KScSe2 [P3m1] was studied in PBEsol+U (remark: doubtful), where its directional harmonic mean hole mass ⟨1/m_h*⟩⁻¹ equals 0.429 m₀.
GdB2C2 [P4/mbm] was studied in r2SCAN meta-GGA, where its d ln M/d ln V equals 0.02 and its bulk modulus equals 158 GPa.
Within WC, Y2IrCo [P4/mmm] is found to have a magnetic moment per atom of 0.12 Bohr magnetons per atom.
SrLaZn2 [P4/mmm] was studied in r2SCAN meta-GGA, where its wavelength of the dip in reflectivity equals 620 nm and its reflectivity at the bottom of the spectral dip equals 60 %.
Within DFT-LDA, In2SnS [R-3m] is found to have a volume per atom of 23.9 A^3/atom.
SrMnF5 [C2/c] was studied in r2SCAN+U, where its effective mass of electrons equals 11.00 m₀.
Within r2SCAN+rVV10 shifted to the HSE06 gap, C7H8N4S [P2_1] is found to have a zero-frequency electronic refractive index of 1.87, a high-frequency dielectric constant of 3.48, a n(589 nm) of 1.94, a long-wavelength Δn of 0.335, a birefringence Δn at 589 nm of 0.405 and a V_d of 14.
Within r2SCAN with HSE06 band edges, BaO2 (barium peroxide) [C2/c] (remark: only lower bounds) is found to have a p-type pinning energy E_pin(p) − E_VBM of 0.10 eV.
F on S's site in LiAg2PS4 [I-42m] (in the growth that favours it most) was studied in r2SCAN with HSE06 band edges, where its formation energy (charge +1, Fermi level at VBM) equals 0.68 eV, its formation energy (charge 0, Fermi level at VBM) equals 2.23 eV and its formation energy (charge -1, Fermi level at VBM) equals 3.20 eV.
Within r2SCAN meta-GGA, melt-quenched amorphous zirconium titanium aluminum oxide (Ti/(Zr+Ti+Al) = 0.26, Al/(Zr+Ti+Al) = 0.2) (remark: a learned potential made the glass) is found to have a zero-frequency dielectric constant of 21.207.
ScAl2 [Cmmm] was studied in r2SCAN meta-GGA, where its current spin polarization (I_maj − I_min)/(I_maj + I_min) equals 0.00 %, its smallest principal value of the plasma frequency tensor equals 3.35 eV, its free-carrier plasma frequency along the direction where it is highest equals 4.93 eV, its resistivity–MFP product equals 15.7 10⁻¹⁶ Ω m², its ρλ figure of merit along the optimum axis equals 11.8 10⁻¹⁶ Ω m² and its ρ × λ (worst-case axis) equals 22.2 10⁻¹⁶ Ω m².
K2TiS3 [C2/c] was studied in r2SCAN and r2SCAN+rVV10, where its static relative permittivity equals 11.5.
Within r2SCAN meta-GGA, YRhIrGe2 [P4/nmm] is found to have a volume-specific absorption cross-section σ_abs/V of a small sphere in H₂O (400–700 nm) of 19 μm²/μm³ and a volume-specific absorption cross-section σ_abs/V of a small sphere in H₂O (700–1350 nm) of 6.6 μm²/μm³.
Zn2GeAs3 [Cc] was studied in r2SCAN meta-GGA, where its compression modulus equals 67 GPa.
CaIrF6 [C2/m] was studied in r2SCAN meta-GGA, where its conduction-band density-of-states effective mass equals 34 m₀, its conduction band effective density of states N_c at 300 K equals 4.9e+21 cm⁻³, its energy separation to the next conduction band of the same spin equals 2.56 eV, its effective mass (holes) equals 19 m₀, its effective hole mass for density of states calculations equals 14 m₀ and its N_v at 300 K equals 1.3e+21 cm⁻³.
Within r2SCAN meta-GGA, CrPd [Pnma] is found to have a n(Cr 3d) per atom summed over filled states of 4.9, an E_F-referenced center of mass of the occupied Cr 3d partial DOS of -1.77 eV, a n(Pd 4d) per atom summed over filled states of 9.3 and an E_F-referenced center of mass of the occupied Pd 4d partial DOS of -3.23 eV.
BiGa3O6F2 [Cmmm] was studied in G₀W₀@r2SCAN (with r2SCAN's spin-orbit coupling added), where its calculated spin-orbit-corrected G0W0 minimum direct gap equals 2.48 eV and its smallest vertical gap minus band gap by single-shot GW including spin-orbit effects equals 0.00 eV.
Within r2SCAN+rVV10, Au2BiSb [Pmmn] is found to have a worst-axis resistivity scaling figure of merit ρ_0 × λ of 13.3 ×10⁻¹⁶ Ω m².
CoSc3O6 [R-3] (temperature: 300) was studied in Boltzmann equation in r2SCAN, where its r2SCAN direction-averaged lattice thermal conductivity κ_L at 300 K equals 20.0 W/(m K), its lattice thermal conductivity along the least conductive direction at 300 K (BTE, r2SCAN) equals 18.19 W/(m K), its max-to-min anisotropy ratio of the phonon thermal conductivity at 300 K from r²SCAN BTE calculations equals 1.15, its r2SCAN BTE mode-averaged phonon linewidth normalized by frequency at 300 K equals 0.84 % and its Wigner coherence term as a fraction of the total lattice thermal conductivity at 300 K (r2SCAN, Boltzmann transport) equals 3.02 %.
cubic LiRhO2 was studied in r2SCAN meta-GGA, where its vibrational contribution to the free energy at 50 K equals 66 meV/atom, its vibrational contribution to the free energy at 100 K equals 65 meV/atom, its vibrational contribution to the free energy at 200 K equals 57 meV/atom, its vibrational contribution to the free energy at 298 K equals 43 meV/atom, its vibrational contribution to the free energy at 600 K equals -38 meV/atom and its vibrational contribution to the free energy at 1000 K equals -200 meV/atom.
Within G0W0 with spin-orbit coupling, ordered Mg0.5Zn0.5O [P-6m2] is found to have a calculated E_g of 3.67 eV. In experiments on Mg0.5Zn0.5O (alloy), the band gap is 4.5 eV (film, metastable solid solution).
Within r2SCAN+rVV10, C2H10F7N2Ta [C2/c] is found to have a m*_h (9° off [101]) of 7.1 m₀, a hole effective mass along the b axis of 16 m₀ and a m*_h (19° off [10−1]) of 23 m₀.
Within r2SCAN meta-GGA, Cu2SnSeS2 [Cmc21] is found to have a N(E_F) including spin-orbit coupling of 0.005 per eV per atom.
Within r2SCAN meta-GGA, SrPd2Si2 [I4/mmm] is found to have an rms vibrational amplitude of strontium along a single axis at T = 0 K of 0.040 Å, an rms vibrational amplitude of palladium along a single axis at T = 0 K of 0.041 Å and an rms vibrational amplitude of silicon along a single axis at T = 0 K of 0.052 Å.
BaMg2PdGa [P4/mmm] was studied in r2SCAN meta-GGA, where its Ba 5d partial density of states at the Fermi level per eV per Ba atom equals 0.62, its Pd 4d partial density of states at the Fermi level per eV per Pd atom equals 0.14, its Ga 4s partial density of states at the Fermi level per eV per Ga atom equals 0.017 and its Ga 4p partial density of states at the Fermi level per eV per Ga atom equals 0.42.
Ni5Sn [Cmmm] (+2% biaxial strain in the (001) plane) was studied in r2SCAN meta-GGA, where its density of states within about 0.2 eV of the Fermi energy equals 1.384 states/eV per atom, its energy difference ΔE with respect to the unstrained lattice equals 5.061 meV/atom and its half-trace of the in-plane stress tensor (compression negative) equals 3.356 GPa.
Y2Mg [P4/mmm] was studied in r2SCAN meta-GGA, where its Y 4d partial density of states at the Fermi level per eV per Y atom equals 1.16.
CuU3O10 [P-1] was studied in r2SCAN+U, where its Cu spin moment magnitude (with SOC) equals 0.72 μ_B.
Within r2SCAN meta-GGA, Ca2CoIr3 [R-3m] is found to have a magnitude of the Co quadrupole coupling constant of 62.7 MHz and a highest-frequency Co NQR line of 13.4 MHz.
Ni4BSi [P4/mmm] was studied in HSE06 hybrid DFT, where its volume per atom equals 10.6 A^3/atom.
Within r2SCAN meta-GGA, VRuAs [F-43m] is found to have an elastic tensor component C11 of 265 GPa, an elastic tensor component C12 of 164 GPa and an elastic tensor component C44 of 72.0 GPa.
Within r2SCAN meta-GGA, Zr2CuSb3 [P-4m2] (remark: metallic, and in good metals electrons carry most of the heat) is found to have a κ_el at 300 K from the Wiedemann–Franz relation of 18 W/(m K), a K/μ of 2.04, a longitudinal sound velocity of 4.60 km/s, a shear wave velocity of 2.50 km/s, a v_m of 2.79 km/s, a θ_Debye of 296 K and a minimum lattice thermal conductivity κ_min of 0.68 W/(m K).